First-principles data

crystal  symmetry  theory  remark  result
Ce2Pd6Zn11  R-3m  DFT (PBE)  -  unit cell volume (hexagonal axes) 947.3 Å³; number of atoms in the cell 57
AuCu3-type Pt3Tm  -  HSE06+D3  -  cell volume V (4 atoms) 63.32 Å³
Ga2InRh2La3  #38  SevenNet-0 (machine-learned potential)  -  conventional cell volume (16 atoms) 394.3 Å³
lithium tellurate (Li2TeO4)  #91  HSE06 hybrid DFT  -  unit cell volume 303.0 Å³; number of formula units Z 4
WMo2N3  P-3m1  DFT (PBEsol)  -  unit cell volume (12 atoms) 118.3 Å³
B2 ZnEr  -  DFT (PBEsol)  -  conventional cell volume 43.09 Å³; number of formula units Z 1
InCd2AgSe4  #8  DFT (PBEsol)  -  unit cell volume 443.3 Å³; number of atoms in the cell 16
Ba2CuWO6  I4/mmm  r2SCAN+rVV10  -  unit cell volume 266.0 Å³; number of formula units Z 2
ThH2Po  Pmmn  r2SCAN meta-GGA  -  volume of the unit cell 140.9 Å³; number of atoms in the cell 8; volume per atom 17.61 Å³
GaZnYO4  #62  r2SCAN meta-GGA  -  cell volume V 354.5 Å³; number of formula units Z 4
In6AuNiPt4La6  #189  PET-OMat-S (machine-learned potential)  -  volume of the conventional unit cell 438.1 Å³; number of formula units Z 1
CoCu2Ac3O9  #164  r2SCAN+U  -  cell volume 180.2 Å³; number of formula units Z 1
AlAuLa4  #123  BEEF-vdW  -  unit cell volume 183.8 Å³; number of atoms in the cell 6
Cd2SrAs2  #164  DFT (PBEsol)  -  conventional cell volume 125.3 Å³; number of atoms in the cell 5
pyrochlore Ta2Hg2O7  -  r2SCAN+rVV10  -  cell volume 1143 Å³; number of formula units Z 8
TaTiSi  #62  DFT (PBEsol)  -  volume of the unit cell 191.0 Å³; number of atoms in the cell 12
AuGa3O6  #2  DFT (PBEsol)  -  cell volume V 109.2 Å³; number of formula units Z 1
ZrIrSi3  I4mm  DFT (PBEsol)  -  volume of the unit cell 158.6 Å³; number of atoms in the cell 10
bismuth orthotantalate (BiTaO4)  #52  r2SCAN meta-GGA  -  conventional cell volume (24 atoms) 333.1 Å³; volume per atom 13.88 Å³
Ni2PdCuSn4  P-3m1  DFT (PBEsol)  -  cell volume V (Z = 1) 142.5 Å³
thallium manganese trichloride (TlMnCl3)  #62  r2SCAN+U+rVV10  -  volume of the unit cell 492.4 Å³; number of atoms in the cell 20
L12 Pt3In  Pm-3m  r2SCAN+SOC  -  unit cell volume (4 atoms) 64.63 Å³
Nb5Ta4Co  P4/mmm  DFT (PBEsol)  -  conventional cell volume 168.1 Å³; number of formula units Z 1
K4CuZn3F12  I4/mmm  r2SCAN+U  -  cell volume V (40 atoms) 529.2 Å³
Mo3V  #71  LAK  -  unit-cell volume (Z = 2) 125.4 Å³
Ba2SeH2  P-3m1  HSE06 hybrid DFT  -  unit cell volume (Z = 1) 136.5 Å³
In2Al2PAs3  #25  DFT (PBEsol)  -  unit cell volume (8 atoms) 199.7 Å³
CdBaPCl  #160  TM  -  unit cell volume (hexagonal axes, 12 atoms) 341.8 Å³
GaMnZrC  #187  r2SCAN meta-GGA  doubtful  cell volume (Z = 2) 114.0 Å³; volume per atom 14.24 Å³
MoTa3N2  #156  HSE06 hybrid DFT  -  unit cell volume (Z = 1) 77.97 Å³
AlB2N3  I-4m2  r2SCAN meta-GGA  -  unit cell volume (12 atoms) 87.49 Å³
Al2Pd  #225  rev-vdW-DF2  -  cell volume V (Z = 4) 207.3 Å³